MnTa3(PO4)6 [P1] | r2SCAN+U | elastic shear modulus: 26.9 GPa | Young's modulus of elasticity: 70.6 GPa | Poisson's ratio: 0.31 | density: 4.07 g/cm³ | bulk modulus (K): 61.1 GPa | universal anisotropy index A^U: 6.7